DFT results

At the r²SCAN level, CeGdCu2O2Se2 in P4mm shows a magnetic moment of 0.75 μB per atom.
At the r²SCAN level, Hf in P-62m (remark: the magnetic order is undecided) shows a magnetic moment of 0.03 μB per atom.
According to r²SCAN, Mg2TiN2F2 in R-3m has a magnetic moment of 0.00 μB per atom.
At the r2SCAN+rVV10 level, HgTe7 in P3121 shows a magnetic moment of 0.00 μB per atom.
At the r²SCAN level, LiCo3Ga4 in Pmmm shows a magnetic moment of 0.00 μB per atom.
At the HSE06 level, CrPd3Au in C2/c (remark: not the ground state) shows a magnetic moment of 0.80 μB per atom.
According to optB88-vdW, Ni6ZnSn in P-6m2 has a magnetic moment of 0.12 μB per atom.
At the r²SCAN level, AgPdInF6 in P42nm shows a magnetic moment of 0.00 μB per atom.